{"compound": "TmPb2SbO6", "space_group": "C2/m, No. 12", "method": "r2SCAN", "mean Bader charge (Pb) [e]": 1.39, "mean Bader charge (Tm) [e]": 2.21, "mean Bader charge (Sb) [e]": 3.07, "mean Bader charge (O) [e]": -1.35}
{"compound": "(NH3OH)C3H2O2N9", "space_group": "P1, No. 1", "method": "r2SCAN+rVV10", "energy above hull [meV/atom]": 481, "cohesive energy [eV/atom]": 4.26, "density [g/cm³]": 1.91}
{"compound": "Rb3FrI4", "space_group": "Cmmm, No. 65", "method": "r2SCAN + SOC", "valence spin splitting [meV]": 0.00, "valence spin splitting coefficient α [eV Å]": 0.00, "conduction spin splitting [meV]": 0.00, "conduction spin splitting coefficient α [eV Å]": 0.00}
{"compound": "bilayer Pb2Bi2Se5", "method": "r2SCAN+rVV10", "remark": "this method failed a lab check: work of separation", "work of separation [J/m²]": 0.303}
{"compound": "Al3Zr2", "space_group": "Fdd2, No. 43", "system": "Al/Zr site exchange, charge: 0", "method": "r2SCAN", "energy to exchange two nearby atoms [eV]": 2.78}
{"compound": "AgPd7", "space_group": "Fm-3m, No. 225", "method": "r2SCAN", "unscreened plasma energy of free electrons [eV]": 6.31, "lowest plasmon [eV]": 7.71, "plasmonic quality −ε1/ε2 at 633 nm": 0.79, "sunlight absorbed by an opaque piece [%]": 26, "daylight through a 10 nm film [%]": 25, "mean interband ε2 from 800 to 2500 nm": 38}
{"compound": "C16H17NSi", "space_group": "P21/m, No. 11", "method": "HSE06", "calculated band gap [eV]": 3.70}
{"compound": "Pu3UK4O12", "space_group": "Immm, No. 71", "method": "r2SCAN", "volume [Å³/atom]": 15.8}
{"compound": "TaNb2MoS8", "space_group": "Pmm2", "system": "neutral Nb vacancy (site 1 of 2), 24-atom cell", "method": "OFR2", "density of states within about 0.4 eV of the Fermi level [states/eV per atom]": 0.506}
{"compound": "GaNi4Sc", "space_group": "F-43m, No. 216", "method": "r2SCAN", "unscreened plasma energy of free electrons [eV]": 3.59, "lowest plasmon [eV]": 14.27, "plasmonic quality −ε1/ε2 at 633 nm": 0.36, "sunlight absorbed by an opaque piece [%]": 38, "daylight through a 10 nm film [%]": 29, "mean interband ε2 from 800 to 2500 nm": 54}
{"compound": "ordered SrMg0.5Zn0.5PF", "space_group": "P-4m2, No. 115", "system": "1/1 superlattice", "method": "r2SCAN", "volume [Å³/atom]": 18.9}
{"compound": "Cu3Sr2O4Br2", "space_group": "I4/mmm, No. 139", "method": "r2SCAN", "nearest neighbours (Cu–O) [Å]": 1.93, "nearest neighbours (Sr–O) [Å]": 2.60, "nearest neighbours (Sr–Br) [Å]": 3.18}